First-principles data

## Rb7LiO4 in P-43m
MACE-MPA-0 (machine-learned potential) results
conventional cell volume: 301.2 Å³
number of formula units Z: 1
volume per atom: 25.10 Å³